In the lab, KI (rocksalt, Fm-3m) shows a band gap of 6.3 eV (80 K, direct, Γ15(3/2)-Γ1 interband threshold, optical absorption). According to r²SCAN, potassium iodide (KI) in Pm-3m, no. 221 has a r2SCAN E$_g$ w/o SOC of 4.15 eV.
At the r²SCAN level, BaRhIn in C2/m shows a density of states at the Fermi energy of 0.60 per eV per atom.
At the r2SCAN+rVV10 level, Ba3SrS in Pm-3m shows a convex hull distance ΔE$_{hull}$ of 105 meV per atom, a cohesive energy (E$_{coh}$) of 3.24 eV per atom and a density ρ of 3.46 g/cc.
According to r2SCAN+rVV10 with HSE06 band edges, Li substituting for Zn in magnesium zinc selenide (MgZnSe$_2$) in I-42d, no. 122 (remark: further charges may be stable) has an emission bandwidth at room temperature for electron capture by a center of charge 0 of 0.43 eV.
At the PBEsol+D3 level, sodium indium selenide (NaInSe$_2$) in R-3m, no. 166 shows a calculated E$_g$^dir of 1.188 eV.
According to r2SCANh, MnAg$_8$As$_7$Se$_{16}$ in P-1, no. 2 has a volume of 23.0 Å3/atom.
At the r2SCAN with HSE06 band edges level, a S-site vacancy in magnesium zinc sulfide (MgZn$_3$S$_4$) in I-42m, no. 121 (in the growth that favours it most) shows a defect formation enthalpy with the Fermi energy at midgap of 2.20 eV.
At the r²SCAN level, intermetallic Ni$_2$Pt$_3$Zn (001) in P4/mmm, no. 123 (terminated by a half-occupied layer of Zn over Pt) shows an isotropic surface stress f (tensile positive) of 1.6 N/m.